Compound  Symmetry  Theory  Result
Pt$_3$Pd$_2$Cu  P$\bar{3}$m1  r²SCAN+SOC  unit cell volume 87.54 Å³; number of atoms in the cell 6
Hg$_5$S$_2$Se$_2$Te  R3m  DFT (PBE)  unit cell volume (hexagonal axes) 912.7 Å³; number of formula units Z 3
Nb$_{14}$IrPd  Cmmm  r2SCAN meta-GGA  unit cell volume 559.7 Å³; number of atoms in the cell 32
W$_5$Mo  P4/mmm  AM05  unit cell volume 93.46 Å³; number of atoms in the cell 6
anti-CdI2-type ditantalum carbide  -  rVV10  unit cell volume 42.54 Å³; number of formula units Z 1
Al$_4$GeSb$_2$Te  I$\bar{4}$2m  r²SCAN+D3(BJ)  unit cell volume (16 atoms) 443.5 Å³; volume per atom 27.72 Å³
ScAgCd$_2$  Fm$\bar{3}$m  WC  unit cell volume (Z = 4) 305.0 Å³
Hf$_2$TiN$_4$  Pnma  r²SCAN+rVV10  unit cell volume 297.1 Å³; number of atoms in the cell 28; volume per atom 10.61 Å³